| crystal | symmetry | functional | result |
|---|---|---|---|
| Zn2PdZr | F-43m | r²SCAN | unit cell volume (16 atoms) 257.0 Å³ |
| anatase TiO2 | I41/amd | RPBE | conventional cell volume (Z = 4) 143.1 Å³ |
| Cd2Th | P6/mmm | PBEsol | volume of the conventional unit cell (3 atoms) 73.00 Å³ |
| Ti35N36 | P3m1 | PBEsol | unit cell volume (71 atoms) 659.6 Å³ |
| Ru3NbTa | Cmmm | PET-MAD-S 1.6 (machine-learned potential) | conventional cell volume 313.6 Å³; number of atoms in the cell 20 |
| Ni3Ti2 | Cmcm | PET-OMat-S (machine-learned potential) | cell volume V 257.7 Å³; number of formula units Z 4 |
| double perovskite LiSr2ReO6 | Fm-3m | r²SCAN | cell volume 483.2 Å³; number of atoms in the cell 40; volume per atom 12.08 Å³ |
| Bi2NbRb7Sb2 | Pmn21 | r²SCAN+rVV10 | unit cell volume 1019 Å³; number of atoms in the cell 24 |
| SnTi2N3Br | P4/mmm | PET-OMat-S (machine-learned potential) | cell volume V (Z = 1) 94.09 Å³; volume per atom 13.44 Å³ |
| Ge3SnSi2N8 | Pm | PBEsol+D3 | volume of the conventional unit cell (14 atoms) 171.4 Å³; volume per atom 12.24 Å³ |
| KO | Cmce | r²SCAN | unit cell volume 301.7 Å³; number of atoms in the cell 16 |
| Ca2CuZn2P3 | P63/mmc | r²SCAN+rVV10 | unit cell volume (16 atoms) 296.3 Å³ |
| TaAu3S2Te2 | Cmm2 | LDA | conventional cell volume 422.7 Å³; number of formula units Z 2 |
| ScHoCl6 | F222 | r²SCAN+rVV10 | conventional cell volume 1784 Å³; number of atoms in the cell 64 |
| rock salt strontium sulfide | Fm-3m | PBE+D3(BJ) | conventional cell volume (Z = 4) 217.9 Å³ |
| LiNbO3-type zinc metatitanate | - | rigid-ion Morse (force field) | cell volume (hexagonal axes, 30 atoms) 303.4 Å³ |